First-principles data

## La2Pt5Ge [Cm]
r2SCAN results
width of the photon-energy range with hyperbolic dispersion: 0.00 eV
interband ε_2 averaged over 800–2500 nm: 35

## CaCu2GeSi [I4mm, no. 107]
r2SCAN results
main component V_zz of the EFG tensor at Si: 1.89 ×10²¹ V/m²
asymmetry parameter η of the Si EFG tensor: 0.00

## ordered AgTe0.25S1.75 [P1, no. 1]
PBEsol results
volume per atom: 21.4 Å³ per atom

## ZrAgAl [P31m, no. 157], neutral Ag self-interstitial (Ag_i), simulation box of 27 atoms
PBEsol results
density of states within about 0.4 eV of the Fermi energy: 0.586 states/eV per atom